Computed values

tetragonal CaLaMg2Ni (P4/mmm) by DFT (r2SCAN) -> convex hull distance ΔE_hull 56 meV per atom, cohesive energy (E_coh) 2.95 eV atom⁻¹, total DOS at the Fermi energy 0.51 per eV per atom, γ_band 6.00 mJ/(mol K²), ρ_calc 3.47 g/cm3
hexagonal ScCuGe (P-62m) by DFT (r2SCAN) -> convex hull distance ΔE_hull 0.0 meV per atom, cohesive energy (E_coh) 4.64 eV atom⁻¹, total DOS at the Fermi energy 0.15 per eV per atom, γ_band 1.05 mJ/(mol K²), ρ_calc 6.23 g/cm3
orthorhombic BiCrO4 (Fddd) by r2SCAN+U -> convex hull distance ΔE_hull 69 meV per atom, total DOS at the Fermi energy 0.10 per eV per atom, γ_band 1.44 mJ/(mol K²), ρ_calc 6.37 g/cm3, DFT+SOC formation energy -1.537 eV atom⁻¹
MnP-type RuP by PBEsol+DMFT -> γ 4.308 mJ/(mol K²)